With r²SCAN+rVV10, we obtain for Mg(ClO4)2·2H2O in C2/m a cell volume of 362.8 Å³ and a number of atoms in the cell of 34.

Calculations on CaRu4As12 in Im-3 with r2SCAN yield a cell volume of 620.8 Å³, a number of atoms in the cell of 34 and a volume per atom of 18.26 Å³.

Calculations on Ti2VN2 in Immm with r2SCAN yield a cell volume of 106.8 Å³, a number of atoms in the cell of 10 and a volume per atom of 10.68 Å³.

With PET-MAD-S 1.6 (machine-learned potential), we obtain for BeCdGe2As4 in I-4 a cell volume of 360.3 Å³ and a number of atoms in the cell of 16.

Calculations on K4ClF3 in Pm-3m with LDA yield a cell volume (8 atoms) of 167.4 Å³.

With SevenNet-0 (machine-learned potential), we obtain for La6Ga2BC in Cm a cell volume of 564.2 Å³ and a number of atoms in the cell of 20.

Calculations on Ca26MgO27 in Fm-3m with r²SCAN0 yield a cell volume of 2914 Å³ and a number of formula units Z of 4.

Calculations on LaPdGeN in P4/nmm with PET-MAD-S 1.6 (machine-learned potential) yield a cell volume of 139.5 Å³ and a number of formula units Z of 2.

With PBEsol, we obtain for α-Al a cell volume (4 atoms) of 64.59 Å³ and a volume per atom of 16.15 Å³.

Calculations on VSeSH in Pm with r²SCAN+D3(BJ) yield a cell volume of 112.5 Å³, a number of formula units Z of 2 and a volume per atom of 14.06 Å³.

With PBEsol, we obtain for ScInGa2O6 in R3 a cell volume (hexagonal axes) of 324.3 Å³, a number of atoms in the cell of 30 and a volume per atom of 10.81 Å³.

With r2SCAN, we obtain for HfCoGa2 in Cmcm a cell volume (Z = 4) of 238.3 Å³.

Calculations on VNbO4 in Pmma with PBEsol yield a cell volume (Z = 2) of 211.0 Å³ and a volume per atom of 17.58 Å³.

Calculations on AuInSn in P42/mmc with r2SCAN yield a cell volume (6 atoms) of 146.5 Å³.

Calculations on Ga2TeSe in R3m with r²SCAN+rVV10 yield a cell volume (hexagonal axes, 12 atoms) of 331.0 Å³ and a volume per atom of 27.59 Å³.

With r2SCAN, we obtain for Al2B2PSb3 in P1 a cell volume (Z = 1) of 171.1 Å³ and a volume per atom of 21.39 Å³.